DFT results

With r2SCAN+U, we obtain for La2MnVO6 in P2_1/c a cell volume (Z = 2) of 250.4 Å³.
Calculations on PbInSe2 in R-3m with r2SCAN meta-GGA yield a cell volume (hexagonal axes, 12 atoms) of 325.4 Å³.
With r2SCAN+SOC, we obtain for Fr4AuBr3 in Cmmm a cell volume (16 atoms) of 819.5 Å³ and a volume per atom of 51.22 Å³.
Calculations on Hf4AgZnAl6 in C2/m with MACE-MPA-0 (machine-learned potential) yield a cell volume of 418.3 Å³ and a number of atoms in the cell of 24.
With SevenNet-0 (machine-learned potential), we obtain for Mg2CdTe3 in I4/mmm a cell volume of 330.0 Å³ and a number of atoms in the cell of 12.
Calculations on GaAl3N2P2 in P3m1 with r2SCAN+SOC yield a cell volume (8 atoms) of 122.6 Å³ and a volume per atom of 15.33 Å³.
Calculations on AuFeClBr3 in P1 with MACE-MPA-0 (machine-learned potential) (remark: doubtful: it relaxed to a cell whose proportions differ from the given one's by over 8%) yield a cell volume (6 atoms) of 246.0 Å³.
Calculations on Cs6BeBi2Te in R-3m with r2SCAN+rVV10 yield a cell volume (hexagonal axes, Z = 3) of 1601 Å³ and a volume per atom of 53.36 Å³.
With DFT (PBEsol), we obtain for RbSrI3 in Pnma a cell volume of 863.8 Å³ and a number of formula units Z of 4.
Calculations on GeSe2 in Fdd2 with DFT (PBEsol) yield a cell volume of 641.1 Å³ and a number of atoms in the cell of 24.
Calculations on Cs2TeO4 in Pnma with r2SCAN meta-GGA yield a cell volume (28 atoms) of 668.9 Å³ and a volume per atom of 23.89 Å³.
With PET-OMat-S (machine-learned potential), we obtain for Au2CuAlTe4 in Aem2 a cell volume of 938.1 Å³ and a number of formula units Z of 4.
With DFT-LDA, we obtain for RuSi2 in Fm-3m a cell volume of 175.5 Å³ and a number of atoms in the cell of 12.
With DFT (PBEsol), we obtain for BaAl2TiO6 in P4/mmm a cell volume (10 atoms) of 103.0 Å³.
Calculations on Ag2HgP2 in Cmcm with r2SCAN+rVV10 yield a cell volume (20 atoms) of 426.6 Å³.
With r2SCAN meta-GGA, we obtain for LiCa2Pd2 in Immm a cell volume of 214.2 Å³ and a number of atoms in the cell of 10.